{"formula": "AlCa2F8", "sg": "C2/m, #12", "xc": "PET-MAD-S 1.6 (machine-learned potential)", "unit cell volume (Z = 2) [Å³]": 279.3}
{"formula": "Au5K2Pd2Rb", "sg": "Cmmm, #65", "xc": "DFT-r2SCAN", "cell volume V [Å³]": 523.8, "number of atoms in the cell": 20}
{"formula": "wurtzite indium arsenide", "sg": "P6_3mc, #186", "xc": "DFT (LDA)", "volume of the conventional unit cell [Å³]": 110.5, "number of atoms in the cell": 4}
{"formula": "AlN2Y", "sg": "P3m1, #156", "xc": "DFT (LDA)", "volume of the unit cell (4 atoms) [Å³]": 55.14}
{"formula": "Hf2ZrSn", "sg": "Cmcm", "xc": "DFT-r2SCAN", "unit cell volume (16 atoms) [Å³]": 365.1}
{"formula": "O6Ra2TaTl", "sg": "Fm-3m, #225", "xc": "PET-MAD-S 1.6 (machine-learned potential)", "volume of the conventional unit cell (Z = 4) [Å³]": 630.8}
{"formula": "CaLa2S4", "sg": "I-42d", "xc": "DFT-r2SCAN", "unit cell volume [Å³]": 659.4, "number of atoms in the cell": 28}
{"formula": "Ca2O6PbTi", "sg": "R3, #146", "xc": "DFT-r2SCAN", "cell volume V (hexagonal axes, Z = 3) [Å³]": 396.9}
{"formula": "Co2VO4(AsO4)", "sg": "Amm2", "xc": "r²SCAN+U", "volume of the unit cell (Z = 2) [Å³]": 277.9}
{"formula": "rock-salt BaS", "sg": "Fm-3m", "xc": "PBE+D3", "unit cell volume [Å³]": 262.7, "number of atoms in the cell": 8, "volume per atom [Å³]": 32.84}
{"formula": "Al2Ba3GeSn", "sg": "Imm2, #44", "xc": "DFT-r2SCAN", "unit cell volume [Å³]": 477.7, "number of atoms in the cell": 14, "volume per atom [Å³]": 34.12}
{"formula": "GaO6Y3", "sg": "Cmc2_1, #36", "xc": "DFT-PBEsol", "unit-cell volume (Z = 4) [Å³]": 521.5}
{"formula": "Hf4CN3", "sg": "Pm-3m", "xc": "DFT-r2SCAN", "volume of the unit cell [Å³]": 94.40, "number of atoms in the cell": 8, "volume per atom [Å³]": 11.80}
{"formula": "RhZr2", "sg": "Fd-3m, #227", "xc": "DFT-r2SCAN", "unit cell volume [Å³]": 1932, "number of formula units Z": 32}
{"formula": "Ga2Mn2Y", "sg": "I4/mmm, #139", "xc": "DFT-r2SCAN", "unit cell volume (10 atoms) [Å³]": 184.2}
{"formula": "Na8Li(CN2)3(N3)3", "sg": "Pm-3m", "xc": "DFT-r2SCAN", "volume of the conventional unit cell (27 atoms) [Å³]": 351.3}
{"formula": "LaCoSn5", "sg": "P4/mmm", "xc": "optB86b-vdW", "volume of the conventional unit cell [Å³]": 167.1, "number of atoms in the cell": 7}
{"formula": "CdInPS", "sg": "R3m, #160", "xc": "rev-vdW-DF2", "volume of the conventional unit cell (hexagonal axes, Z = 3) [Å³]": 315.9, "volume per atom [Å³]": 26.33}
{"formula": "CsF7SrTh", "sg": "Amm2, #38", "xc": "DFT-HSE06", "volume of the conventional unit cell (Z = 2) [Å³]": 427.4}
{"formula": "SSeTa", "sg": "R3m, #160", "xc": "PBE+D3(BJ)", "conventional cell volume (hexagonal axes) [Å³]": 179.1, "number of formula units Z": 3}
{"formula": "LaCuOTe", "sg": "P4/nmm", "xc": "DFT-PBEsol", "unit-cell volume (8 atoms) [Å³]": 156.9}
{"formula": "As3Cd3Pr", "sg": "P6_3/mmc, #194", "xc": "DFT-r2SCAN", "volume of the unit cell [Å³]": 366.5, "number of atoms in the cell": 14}
{"formula": "AgPd5", "sg": "P4/mmm, #123", "xc": "DFT-r2SCAN", "unit cell volume (6 atoms) [Å³]": 91.69}
{"formula": "BeTe", "sg": "P63mc", "xc": "DFT-r2SCAN", "cell volume (12 atoms) [Å³]": 271.6, "volume per atom [Å³]": 22.63}